DFT results

## Si4 Zr5 (P63/mcm, #193)
DFT-r2SCAN results
absorption of a small sphere in water (400 to 700 nm): 13 μm²/μm³
absorption of a small sphere in water (700 to 1350 nm): 4.9 μm²/μm³

## Ag1 Au4 Ca2 Zn3 (P-4m2, #115)
DFT-r2SCAN results
absorption of a small sphere in water (400 to 700 nm): 28 μm²/μm³
absorption of a small sphere in water (700 to 1350 nm): 2.9 μm²/μm³